Simulation summary

We ran r2SCAN on the Sr-In-Al compound Sr₃In₃Al [C2/m, no. 12] and found that its principal EFG component Vzz at the Al site is 0.78 ×10²¹ V/m², its quadrupole asymmetry parameter for aluminum is 0.09, its Al NQCC (absolute value) is 2.77 MHz and its position of the highest-frequency peak in the aluminum NQR spectrum is 0.829 MHz. When Rh2IrIn4 [R-3m] is calculated with r2SCAN, the principal EFG component Vzz at the Rh site is -1.34 ×10²¹ V/m² and the quadrupole asymmetry parameter for rhodium is 0.00. We ran r2SCAN on BO₈RbSi₃ [C2, no. 5] and found that its principal EFG component Vzz at the Rb site is 3.85 ×10²¹ V/m², its quadrupole asymmetry parameter for rubidium is 0.91, its Rb NQCC (absolute value) is 12.4 MHz, its position of the highest-frequency peak in the rubidium NQR spectrum is 7.01 MHz, its principal EFG component Vzz at the B site is 0.11 ×10²¹ V/m² and its quadrupole asymmetry parameter for boron is 0.85. When potassium cadmium rhodium oxide (K₃Cd₂RhO₆) [C2/m, no. 12] is calculated with r2SCAN, the principal EFG component Vzz at the Cd site is 7.85 ×10²¹ V/m² and the quadrupole asymmetry parameter for cadmium is 0.08. When the Hf-Ta-Zn compound Hf₃TaZn₂ [P4/mmm, no. 123] is calculated with r2SCAN, the principal EFG component Vzz at the Ta site is 17.4 ×10²¹ V/m², the quadrupole asymmetry parameter for tantalum is 0.00, the Ta NQCC (absolute value) is 1330 MHz, the position of the highest-frequency peak in the tantalum NQR spectrum is 285 MHz, the principal EFG component Vzz at the Zn site is -0.19 ×10²¹ V/m² and the quadrupole asymmetry parameter for zinc is 0.00. We ran r2SCAN on the Nb-Fe-Co-Ir compound NbFeCoIr [Pmmm, no. 47] and found that its principal EFG component Vzz at the Co site is 3.69 ×10²¹ V/m², its Co NQCC (absolute value) is 37.4 MHz and its position of the highest-frequency peak in the cobalt NQR spectrum is 8.02 MHz. We ran r2SCAN+rVV10 on C₁₁H₇Cl₃N₂O [P-1, no. 2] and found that its principal EFG component Vzz at the O site is -14.5 ×10²¹ V/m², its quadrupole asymmetry parameter for oxygen is 0.21, its O NQCC (absolute value) is 8.95 MHz and its position of the highest-frequency peak in the oxygen NQR spectrum is 2.66 MHz. We ran r2SCAN+rVV10 on Ag3SbSe2S2 [C2] and found that its principal EFG component Vzz at the S site is 16.2 ×10²¹ V/m², its quadrupole asymmetry parameter for sulfur is 0.09, its S NQCC (absolute value) is 27.3 MHz and its position of the highest-frequency peak in the sulfur NQR spectrum is 13.6 MHz.